Computed values

When Ca2IrO3 in Immm, #71 is calculated with r²SCAN, the cell volume is 156.4 Å³ and the number of atoms in the cell is 12.

When BaZn2Sn2 in P4/nmm, #129 is calculated with r²SCAN, the conventional cell volume (Z = 2) is 255.9 Å³ and the volume per atom is 25.59 Å³.

When Ti4Zn2N in Fd-3m is calculated with r²SCAN, the conventional cell volume is 1542 Å³ and the number of formula units Z is 16.

We ran GGA-PBEsol on Ta3W in Pm-3n and found that its unit cell volume is 139.5 Å³ and its number of formula units Z is 2.

We ran r²SCAN on RuFeCoGa in P-42m and found that its cell volume V is 199.6 Å³, its number of formula units Z is 4 and its volume per atom is 12.47 Å³.

We ran GGA-PBEsol on Ge5C3 in Cm, #8 and found that its cell volume V is 230.2 Å³ and its number of formula units Z is 2.

We ran HSE06+D3 on AgBe2AlTe4 in I-42m, #121 and found that its cell volume V is 400.6 Å³ and its number of atoms in the cell is 16.

When caesium hexafluorosilicate in P-3m1, #164 is calculated with r²SCAN, the unit-cell volume is 156.8 Å³ and the number of formula units Z is 1.